Calculated properties

DFT-r2SCAN run on Mo2SrO7 (space group No. 15) finished: conventional cell volume = 1146 Å³, number of atoms in the cell = 40
DFT-r2SCAN run on AuCoNa2H6 (space group No. 164) finished: unit cell volume = 109.7 Å³, number of formula units Z = 1
rigid-ion Morse (force field) run on rocksalt BaO (space group No. 225) finished: volume of the conventional unit cell = 166.5 Å³, number of atoms in the cell = 8, volume per atom = 20.81 Å³
PET-OMAD-S (machine-learned potential) run on hcp Au finished: unit-cell volume = 33.92 Å³, number of atoms in the cell = 2
r2SCAN+U run on InFeAc2O6 (space group No. 12) finished: volume of the unit cell = 274.4 Å³, number of formula units Z = 2, volume per atom = 13.72 Å³
PET-OMat-S (machine-learned potential) run on ZrHfO4 (space group No. 113) finished: unit cell volume = 154.7 Å³, number of atoms in the cell = 12, volume per atom = 12.89 Å³
DFT-r2SCAN run on scheelite-type HfGeO4 finished: volume of the unit cell = 247.9 Å³, number of formula units Z = 4, volume per atom = 10.33 Å³
PET-OMat-S (machine-learned potential) run on HfNb7N8 (space group P2/m) finished: cell volume V (16 atoms) = 178.7 Å³
DFT-r2SCAN run on PtHfSc (space group No. 62) finished: volume of the conventional unit cell = 245.5 Å³, number of formula units Z = 4
DFT-r2SCAN run on La(HCO2)3 (space group R3m) finished: unit cell volume (hexagonal axes, Z = 3) = 415.7 Å³, volume per atom = 10.66 Å³
SevenNet-l3i5 (machine-learned potential) run on Pb3Al (space group P-6m2) finished: cell volume (Z = 1) = 116.3 Å³
r2SCAN-L run on Cu3Ti (space group No. 225) finished: unit cell volume (16 atoms) = 205.7 Å³
r2SCAN+rVV10 run on XeBr2 (space group No. 74) finished: volume of the conventional unit cell (12 atoms) = 509.6 Å³
DFT-HSE06 run on HfTiCu (space group I4mm) finished: cell volume V (6 atoms) = 102.8 Å³, volume per atom = 17.13 Å³
DFT-r2SCAN run on Cd5S3Se2 (space group I-4m2) finished: volume of the unit cell (20 atoms) = 534.5 Å³
r2SCAN+rVV10 run on LuSbO3 (space group No. 129) finished: unit cell volume = 141.2 Å³, number of atoms in the cell = 10
r2SCAN+rVV10 run on C17H13N3O6 (space group No. 2) finished: cell volume V (Z = 2) = 755.8 Å³
r2SCAN+rVV10 run on Sc2GeSi (space group No. 38) finished: unit cell volume = 147.3 Å³, number of formula units Z = 2
r2SCAN+rVV10 run on Ti5Rh4Ag (space group No. 123) finished: unit cell volume (10 atoms) = 150.5 Å³
DFT-r2SCAN run on Li2GeO3 (space group No. 36) finished: unit cell volume = 254.9 Å³, number of atoms in the cell = 24
DFT-r2SCAN run on SrSc2MgAu4 (space group R-3m) finished: volume of the conventional unit cell (hexagonal axes, 24 atoms) = 525.4 Å³
PET-OMat-S (machine-learned potential) run on AlIn2AsSb2 (space group No. 156) finished: conventional cell volume (6 atoms) = 192.0 Å³
DFT-HSE06 run on PtCu3 (space group Pm-3m) finished: unit cell volume = 51.16 Å³, number of formula units Z = 1
DFT-r2SCAN run on Ni4Pd (space group No. 87) finished: unit-cell volume = 115.0 Å³, number of formula units Z = 2